DFT results

tin(IV) sulfide (#227) / SCAN / volume of the conventional unit cell (48 atoms) 1131 Å³ / volume per atom 23.57 Å³
face-centered cubic gold / r2SCAN / volume of the conventional unit cell (4 atoms) 70.14 Å³
CrW2NbC4 (#25) / WC / volume of the conventional unit cell 81.17 Å³ / number of atoms in the cell 8
Ba8Sr23MnO32 (#47) / PBE0 / volume of the conventional unit cell (Z = 1) 1158 Å³ / volume per atom 18.09 Å³
ordered Sn0.5Ge0.5Se (#166) / r2SCAN / volume of the conventional unit cell (hexagonal axes, 24 atoms) 591.0 Å³
Cu8Al (#139) / PBEsol / volume of the conventional unit cell 209.0 Å³ / number of atoms in the cell 18
potassium niobium oxide (#221) / rev-vdW-DF2 / volume of the conventional unit cell (Z = 1) 65.10 Å³
C26H22N4O2 (#2) / r2SCAN+rVV10 / volume of the conventional unit cell (54 atoms) 495.7 Å³